Simulation summary

Crystal, Symmetry, Theory, Calculated Eg^dir [eV]
Ag2S3O10, C2, HSE06 hybrid DFT, 5.09